Simulation summary

Crystal  Space group  Functional  d ln μ/d ln V of the magnetic moment μ  Hydrostatic bulk modulus [GPa]
tetragonal Co1 Pt6 Zn1  P4/mmm, tetragonal  r2SCAN  0.40  241